DFT results

With DFT-r2SCAN, we obtain for RbScCr2O8 (C2/m) a bulk elastic modulus of 25 GPa.
With DFT-PBEsol, we obtain for RaBaSrSe3 (C2/m) (remark: doubtful: it relaxed to a cell whose proportions differ from the given one's by over 8%) a bulk elastic modulus of 40 GPa.
With DFT-r2SCAN, we obtain for TaW2Cr (F-43m) a bulk elastic modulus of 274 GPa.
Calculations on YAsTe (Pnma) with r²SCAN+rVV10 yield a bulk elastic modulus of 72 GPa.
Calculations on RbCO2N4 (C2/c) with DFT-r2SCAN yield a bulk elastic modulus of 21 GPa.
Calculations on Na3BN2 (P21/c) with DFT-r2SCAN yield a bulk elastic modulus of 51 GPa.
Calculations on ScNbN2 (R-3m) with DFT-r2SCAN yield a bulk elastic modulus of 270 GPa.
With DFT-r2SCAN, we obtain for Sc2In8O11 (I4/m) a bulk elastic modulus of 96 GPa.
With DFT-r2SCAN, we obtain for BeMoN2 (R3m) a bulk elastic modulus of 291 GPa.
With r²SCAN+U, we obtain for FeV3O8 (P-1) a bulk elastic modulus of 163 GPa.
With r²SCAN+rVV10, we obtain for Sr2ScInTe5 (Cmc21) a bulk elastic modulus of 36 GPa.
With r²SCAN+rVV10, we obtain for Tm2MgSe4 (Fd-3m) a bulk elastic modulus of 61 GPa.
Calculations on CGe7 (Pmm2) with DFT-PBEsol yield a bulk elastic modulus of 81 GPa.
Calculations on LaSc18Hf5N24 (P-3m1) with DFT-r2SCAN yield a bulk elastic modulus of 222 GPa.
Calculations on Ca2CuZn2As3 (P63/mmc) with DFT-r2SCAN yield a bulk elastic modulus of 68 GPa.
With r²SCAN+rVV10, we obtain for Na3Zn4InF12 (Im-3) a bulk elastic modulus of 88 GPa.